Simulation summary

1. LiSr3SbO6 (space group R-3c), element: Sb: r²SCAN, harmonic RMS displacement of Sb along one axis at 298 K (r2SCAN) 0.059 Å